Computed values

We ran PET-MAD-S 1.6 (machine-learned potential) on wurtzite MgS and found that its volume of the unit cell is 90.86 Å³ and its number of formula units Z is 2.
When Ti2TaPd3Ge3 (space group Amm2) is calculated with r2SCAN+SOC, the volume of the unit cell is 280.7 Å³ and the number of formula units Z is 2.
We ran r2SCAN+rVV10 on NdTiTe₃ (space group C2/m) and found that its volume of the unit cell is 577.6 Å³ and its number of formula units Z is 4.
When η-Ti3N2 (space group R-3m) is calculated with DFT-PBEsol, the volume of the unit cell (hexagonal axes, 15 atoms) is 167.6 Å³ and the volume per atom is 11.17 Å³.
When CaFeSbI7 (space group P-1) is calculated with r2SCAN+rVV10, the volume of the unit cell is 773.8 Å³ and the number of atoms in the cell is 20.
When CoNi2WO6 (space group R3) is calculated with SevenNet-l3i5 (machine-learned potential), the volume of the unit cell (hexagonal axes) is 326.7 Å³ and the number of formula units Z is 3.
We ran MACE-MPA-0 (machine-learned potential) on Ta2NbN3 (space group P3) and found that its volume of the unit cell (Z = 2) is 135.2 Å³ and its volume per atom is 11.27 Å³.
When Sn₂CuIn (space group P4/mmm) is calculated with vdW-DF-cx, the volume of the unit cell is 90.71 Å³, the number of formula units Z is 1 and the volume per atom is 22.68 Å³.
When SrCaAuP (space group F-43m) is calculated with MACE-MPA-0 (machine-learned potential), the volume of the unit cell (Z = 4) is 404.8 Å³.
When Rb₂SiH₅F (space group I4mm) is calculated with DFT-HSE06, the volume of the unit cell is 279.9 Å³ and the number of formula units Z is 2.
When RbAuZn (space group P3̄m1) is calculated with DFT-r2SCAN, the volume of the unit cell (6 atoms) is 187.9 Å³.
We ran DFT-r2SCAN on Fe₆CuAlC (space group F4̄3m) and found that its volume of the unit cell is 408.6 Å³ and its number of formula units Z is 4.
When CsCl-type MnPd is calculated with RPBE (remark: not the ground state), the volume of the unit cell (2 atoms) is 31.41 Å³ and the volume per atom is 15.71 Å³.
We ran optB88-vdW on Heusler AuAgZn₂ and found that its volume of the unit cell is 260.1 Å³, its number of atoms in the cell is 16 and its volume per atom is 16.26 Å³.
We ran DFT-PBE on T′-Pr₂CuO₄ and found that its volume of the unit cell is 187.9 Å³ and its number of formula units Z is 2.
We ran DFT-PBEsol on BaTlInGa₂ (space group I4̄m2) and found that its volume of the unit cell is 258.3 Å³ and its number of atoms in the cell is 10.
We ran PET-OMAD-S+D3(BJ) (machine-learned potential) on In₂GaAlO₆ (space group Cm) and found that its volume of the unit cell is 227.1 Å³ and its number of formula units Z is 2.
When Cu₅Zn₂Ga (space group I4/mmm) is calculated with PET-OMAD-S (machine-learned potential), the volume of the unit cell (16 atoms) is 194.2 Å³ and the volume per atom is 12.14 Å³.
When GeSiC₂ (space group P4̄m2) is calculated with DFT (LDA), the volume of the unit cell is 43.80 Å³ and the number of atoms in the cell is 4.
We ran MACE-MPA-0 (machine-learned potential) on Tl2Na3Ag3Se4 (space group Cm) and found that its volume of the unit cell (Z = 2) is 686.1 Å³.
We ran DFT-r2SCAN on NbMoSn₂ (space group P3̄m1) and found that its volume of the unit cell (Z = 20) is 2046 Å³.
When Nb6W (space group C2/m) is calculated with PET-OMAD-S (machine-learned potential), the volume of the unit cell is 241.6 Å³ and the number of atoms in the cell is 14.
We ran DFT-HSE06 on BaTcO₃ (space group P6₃/mmc) and found that its volume of the unit cell is 276.6 Å³ and its number of atoms in the cell is 20.
We ran DFT-r2SCAN on NaRh₃Ga₂ (space group P3̄m1) and found that its volume of the unit cell is 84.00 Å³ and its number of atoms in the cell is 6.
We ran DFT-HSE06 on Cd₂HgMg₂S₅ (space group R3m) and found that its volume of the unit cell (hexagonal axes, 30 atoms) is 734.1 Å³ and its volume per atom is 24.47 Å³.
We ran DFT-PBEsol on Al₂Ir (space group P4/mmm) and found that its volume of the unit cell is 50.60 Å³ and its number of formula units Z is 1.
When BaNi₄Bi₁₂ (space group Im3̄) is calculated with r2SCAN+rVV10, the volume of the unit cell is 900.0 Å³ and the number of formula units Z is 2.
We ran SevenNet-l3i5 (machine-learned potential) on Zr₂N₂O (space group C2/m) and found that its volume of the unit cell (Z = 4) is 303.7 Å³.
When RbF (space group Cmcm) is calculated with rev-vdW-DF2, the volume of the unit cell is 168.6 Å³, the number of atoms in the cell is 8 and the volume per atom is 21.07 Å³.
We ran r2SCAN+rVV10 on TlPaOS₂ (space group P4/nmm) and found that its volume of the unit cell (10 atoms) is 199.0 Å³.
We ran DFT-PBEsol on CoPtCu2 (space group P4mm) and found that its volume of the unit cell is 48.65 Å³ and its number of atoms in the cell is 4.
When CdInSbS (space group R3m) is calculated with PET-OMAD-S (machine-learned potential), the volume of the unit cell (hexagonal axes, Z = 3) is 356.7 Å³.